First-principles data

## Cu3Te4 (C2/m)
DFT-r2SCAN results
plasma frequency: 5.84 eV
rms Fermi velocity: 7.42 ×10⁵ m/s
resistivity times mean free path: 11.3 ×10⁻¹⁶ Ω m²
lowest plasma frequency: 5.12 eV
highest plasma frequency: 6.72 eV
resistivity times mean free path along best axis: 9.03 ×10⁻¹⁶ Ω m²

## Fm-3m Pt(100) on Pnma CaSc2O4(100)
r2SCAN+rVV10 with HSE06 band edges results
remark: this method failed a lab check: a barrier's change between two metals on one substrate
electron barrier: 2.93 eV
hole barrier: 2.26 eV

## Ba2Co2Zn (R-3m, No. 166)
SevenNet-0 (machine-learned potential) results
remark: doubtful: it relaxed to a cell whose proportions differ from the given one's by over 8%
elastic constant C11: 54.78 GPa
elastic constant C12: 37.75 GPa
elastic constant C13: 0.52 GPa
elastic constant C33: 10.24 GPa
elastic constant C44: 0.02 GPa

## gallium sesquisulfide (Cm, No. 8), electrons
HSE06+SOC results
Seebeck coefficient at 900 K (doping 1e+18 per cm³): -606 μV/K
Seebeck coefficient at 900 K (doping 1e+19 per cm³): -411 μV/K
Seebeck coefficient at 900 K (doping 1e+20 per cm³): -235 μV/K
Seebeck coefficient at 900 K (doping 1e+21 per cm³): -99 μV/K

## LaBiCu2O2Se2 (P4mm, No. 99), V_La, in the growth environment that most promotes this defect
r2SCAN with HSE06 band edges results
formation energy with Fermi level at valence band top (charge 0): 2.58 eV
formation energy with Fermi level at valence band top (charge -1): 2.59 eV
formation energy with Fermi level at valence band top (charge -2): 2.63 eV
formation energy with Fermi level at valence band top (charge -3): 2.72 eV

## ZnIr2S4(110) slab (Fd-3m, No. 227), S-terminated, with Ir beneath, from the bulk band edges
DFT-HSE06 results
surface electron affinity: 4.36 eV

## Hf7Sn8RuF48 (I4/mmm)
r2SCAN0 results
remark: the magnetic order is undecided
net moment: 0.03 μB/atom

## Cs2AgH3 (C2/c, No. 15)
DFT-r2SCAN results
elastic constant (C46): -0.5 GPa

## Rb2Pa2PuTe6 (C2/m)
r2SCAN+rVV10 results
states at Fermi level with spin-orbit coupling: 0.98 per eV per atom

## BaPdAs (P-6m2, No. 187)
rSCAN results
energy of formation: -1.03 eV/atom

## CsTlGeBr4 (I4mm)
DFT-HSE06 results
calculated band gap: 1.64 eV

## AgMoOF5(1-24) slab (P-1, No. 2)
r2SCAN+rVV10 results
remark: perhaps lowered by a distortion
surface energy: 0.25 J/m2

## zinc blende aluminum arsenide (F-43m, No. 216), nearest-neighbor C_As–V_As pair
DFT-r2SCAN results
binding energy (positive if they attract) (C_As(-1) + v_As(+3) → C_As–v_As(+2)): 1.17 eV
binding energy (positive if they attract) (C_As(-1) + v_As(+1) → C_As–v_As(0)): 0.58 eV
binding energy (positive if they attract) (C_As(-1) + v_As(-1) → C_As–v_As(-2)): -0.20 eV

## non-crystalline O71.43Ta28.57, Si_Ta, averaged over sites
DFT-HSE06 results
remark: this method missed its lab check; a learned potential made the glass; only 1 of 6 sites gave a value
vertical level above valence band (charge -1 to 0): 0.04 eV
vertical level below conduction band (charge -1 to 0): 4.85 eV

## NaAgSb2 (P212121, No. 19)
phonons at Γ and the response to a field (r2SCAN) results
static permittivity, as AMSET was given it: 21.3
polar phonon's effective energy: 11 meV

## R-3m GaGeTe(0001) on P63/mmc MoTe2(0001)
r2SCAN+rVV10 results
work of separation: 0.24 J/m²
shortest distance across: 3.94 Å
interface dipole: -0.04 eV